{"compound": "NaCl-type lanthanum monoselenide", "method": "PET-OMat-S (machine-learned potential)", "volume of the unit cell (Z = 4) [Å³]": 227.4}
{"compound": "CaBe2As2", "space_group": "C2/m, #12", "method": "PET-OMat-S (machine-learned potential)", "unit cell volume [Å³]": 178.9, "number of formula units Z": 2}
{"compound": "alpha-magnesium sesquicarbide", "method": "r²SCAN", "unit cell volume (10 atoms) [Å³]": 125.3}
{"compound": "Hf3SnO8", "space_group": "Fmm2, #42", "method": "GGA-PBEsol", "remark": "doubtful: the cell's symmetry or starting geometry may have kept it from a lower structure", "unit cell volume [Å³]": 527.8, "number of atoms in the cell": 48, "volume per atom [Å³]": 11.00}
{"compound": "Pd7Al", "space_group": "I4/mmm, #139", "method": "MACE-MPA-0 (machine-learned potential)", "volume of the unit cell (16 atoms) [Å³]": 242.9}
{"compound": "Cs3Fe3O4F4", "space_group": "P-4, #81", "method": "r²SCAN+rVV10", "unit-cell volume (Z = 1) [Å³]": 293.7, "volume per atom [Å³]": 20.98}
{"compound": "PbSi6C3Ge4", "space_group": "Cm", "method": "GGA-PBEsol", "volume of the conventional unit cell (Z = 2) [Å³]": 459.3}
{"compound": "chalcopyrite BeSnAs2", "space_group": "I-42d, #122", "method": "r²SCAN+rVV10", "unit cell volume (16 atoms) [Å³]": 353.3}
{"compound": "GaAl2", "space_group": "P-3m1, #164", "method": "PET-OMAD-S (machine-learned potential)", "unit-cell volume [Å³]": 99.37, "number of atoms in the cell": 6}
{"compound": "TbNi3Sn2", "space_group": "P-62m", "method": "GGA-PBE", "volume of the conventional unit cell (Z = 3) [Å³]": 317.2}
{"compound": "ZnSiN2", "space_group": "R-3m", "method": "GGA-PBEsol", "volume of the conventional unit cell (hexagonal axes, Z = 3) [Å³]": 102.7, "volume per atom [Å³]": 8.557}
{"compound": "TiNb2RuN2", "space_group": "Imm2, #44", "method": "r²SCAN+SOC", "unit cell volume (Z = 2) [Å³]": 148.7, "volume per atom [Å³]": 12.39}
{"compound": "lanthanum oxide", "space_group": "R-3, #148", "method": "r²SCAN", "cell volume V (hexagonal axes, 60 atoms) [Å³]": 1108, "volume per atom [Å³]": 18.47}
{"compound": "Ca5Bi2O2", "space_group": "P4/mmm, #123", "method": "MACE-MPA-0 (machine-learned potential)", "unit cell volume [Å³]": 225.7, "number of formula units Z": 1}
{"compound": "Cd2ZnGe", "space_group": "F-43m, #216", "method": "GGA-PBEsol", "volume of the unit cell (16 atoms) [Å³]": 310.5, "volume per atom [Å³]": 19.41}
{"compound": "Be5STe4", "space_group": "Imm2", "method": "GGA-PBEsol", "volume of the unit cell [Å³]": 405.5, "number of formula units Z": 2}
{"compound": "Mg2Cd2Se2TeS", "space_group": "P1, #1", "method": "GGA-PBEsol", "unit cell volume [Å³]": 221.2, "number of formula units Z": 1}
{"compound": "geikielite (magnesium titanate)", "method": "SevenNet-0 (machine-learned potential)", "conventional cell volume (hexagonal axes, Z = 6) [Å³]": 316.4}
{"compound": "ThCr2Si2-type ScCo2Si2", "method": "r²SCAN", "unit cell volume [Å³]": 133.7, "number of atoms in the cell": 10}
{"compound": "LiK2BiCl6", "space_group": "R3, #146", "method": "WC", "unit cell volume (hexagonal axes, 30 atoms) [Å³]": 831.4}
{"compound": "TaNbC2", "space_group": "P-6m2, #187", "method": "PET-OMat-S (machine-learned potential)", "unit cell volume [Å³]": 46.73, "number of formula units Z": 1, "volume per atom [Å³]": 11.68}
{"compound": "Zn2SiO4", "space_group": "Cmmm", "method": "TPSS", "unit-cell volume [Å³]": 136.3, "number of formula units Z": 2}
{"compound": "Al2CS", "space_group": "I-42d, #122", "method": "r²SCAN+rVV10", "conventional cell volume (Z = 4) [Å³]": 242.4}
{"compound": "Ag2Cr3Se6Te", "space_group": "P-62m", "method": "MACE-MPA-0 (machine-learned potential)", "volume of the conventional unit cell (Z = 1) [Å³]": 246.6, "volume per atom [Å³]": 20.55}
{"compound": "ZrTaC2", "space_group": "P4/mmm, #123", "method": "r²SCAN", "conventional cell volume [Å³]": 47.91, "number of formula units Z": 1}
{"compound": "SrLa2O3(O2)", "space_group": "P63/mmc, #194", "method": "r²SCAN", "cell volume [Å³]": 260.8, "number of atoms in the cell": 16, "volume per atom [Å³]": 16.30}
{"compound": "chromium nitride", "space_group": "I4/mmm, #139", "method": "GGA-PBE", "cell volume (Z = 2) [Å³]": 35.38}
{"compound": "Au2AlBSe4", "space_group": "I-4, #82", "method": "HSE06", "unit cell volume [Å³]": 343.1, "number of atoms in the cell": 16}
{"compound": "Ta5NbC6", "space_group": "C2/m, #12", "method": "GGA-PBE", "conventional cell volume (Z = 2) [Å³]": 269.2}
{"compound": "CuAu-ordered Ga2PAs", "space_group": "P-4m2", "method": "PBE+D3(BJ)", "volume of the unit cell (4 atoms) [Å³]": 86.31, "volume per atom [Å³]": 21.58}
{"compound": "NaGa3Se5", "space_group": "P21/c, #14", "method": "r²SCAN+rVV10", "cell volume V [Å³]": 998.6, "number of atoms in the cell": 36, "volume per atom [Å³]": 27.74}
{"compound": "Pt3Zn3GaSn", "space_group": "Amm2, #38", "method": "GGA-PBE", "volume of the unit cell [Å³]": 259.6, "number of formula units Z": 2}